With PBEsol, we obtain for GaNi2Mg [P63/mmc] a lowest optical phonon at the zone centre (negative if imaginary) of 92.83 cm⁻¹, a resistivity from phonons at 300 K (in the basal plane) of 8.390 μΩ cm, a resistivity from phonons at 300 K (along c) of 15.94 μΩ cm, an electron-phonon coupling constant λ of 0.292 and an electrons' mean free path at 300 K of 10.11 nm.